Computed values

Q: What does GGA-PBEsol give for zinc-blende ZnSe (F-43m) (+1.6% biaxial strain in the (001) plane)?
A: The lowest zone-centre optic mode frequency (negative when imaginary) is 203.4 cm^-1, the mean κ_lat (T = 300 K) is 17.89 W m⁻¹ K⁻¹, the κ_lat ⊥ c at room temperature is 18.23 W m⁻¹ K⁻¹, the lattice thermal conductivity κ_L along c at room temperature is 17.22 W m⁻¹ K⁻¹ and the isotopically pure lattice thermal conductivity κ_pure at room temperature, averaged over x, y and z is 18.83 W m⁻¹ K⁻¹.
Experimentally, unstrained ZnSe (F-43m) has a thermal conductivity of 18 W/(m K) (300 K, CVD material) and a thermal conductivity of 18 W/(m K) (polycrystal, CVD). Experimentally, unstrained ZnSe (cubic, F-43m) has a thermal conductivity of 18 W/(m K) (single crystal).